Calculated properties

CuAlSiO<sub>4</sub> (space group R3), element: O, hole: whole
functional: r2SCAN, with a whole hole
first inflection of the O K edge with a whole hole: 534.5 eV
first peak of the O K edge with a whole hole: 538.6 eV
cross-section at the first peak of the O K edge with a whole hole: 1.287 Mb
tallest peak of the O K edge with a whole hole: 538.6 eV